PET-OMAD-S+D3(BJ) (machine-learned potential) predicts that Ge2SiN4 (space group I-42d) has a volume of the conventional unit cell of 295.5 Å³ and a number of atoms in the cell of 28.

r²SCAN gives RuNi$_{2}$Cu$_{2}$Al$_{5}$ (space group No. 38) a unit-cell volume (Z = 2) of 249.8 Å³.

GGA-PBEsol predicts that LaBiSc2O6 (space group R3) has a conventional cell volume (hexagonal axes) of 399.6 Å³ and a number of atoms in the cell of 30.

GGA-PBEsol gives CaGaGe (space group No. 194) a unit cell volume (12 atoms) of 260.0 Å³.